Calculated properties

When Hf4Ta4Si9P3S4 (space group P4mm) is calculated with r²SCAN, the magnetic moment is 0.00 μ_B/atom.
When hole carriers in ordered Mg2Sn0.5Ge0.5 (space group R-3m) is calculated with r2SCAN with spin–orbit coupling (remark: The undoped crystal's own electrons and holes change the coefficient by 10 μV/K or more up to 10¹⁹ per cm³ at 300 K, up to 10¹⁹ at 600 K and up to 10²⁰ at 900 K, and the second set's often at heavier doping and lower temperature too. Those values, of which some even have their sign reversed, hang on the gap, and on giving electrons and holes the same relaxation time. r2SCAN usually makes a gap too narrow. HSE06 gives these bands a gap of 0.13 eV), the maximum PF/τ at 300 K is 6.6 ×10¹⁰ W/(m K² s), the maximum PF/τ at 600 K is 23 ×10¹⁰ W/(m K² s) and the maximum PF/τ at 900 K is 47 ×10¹⁰ W/(m K² s).
When Mg2ZrN2 (space group P-3m1) is calculated with r2SCAN+rVV10, the layer thickness between outermost atomic planes is 5.03 Å, the monolayer strain on release from the crystal is -0.5 %, the interlayer distance in the bulk crystal is 7.72 Å and the shortest interlayer contact is 3.23 Å.
When In3Ga2 (space group P4/mbm) is calculated with r²SCAN (remark: metallic, and in good metals electrons carry most of the heat), the B/G is 6.63, the longitudinal sound velocity is 2.82 km s⁻¹, the shear wave velocity is 1.00 km s⁻¹, the mean sound velocity vm is 1.14 km s⁻¹, the ΘD is 118 K and the glass limit of κ_lat is 0.33 W/m-K.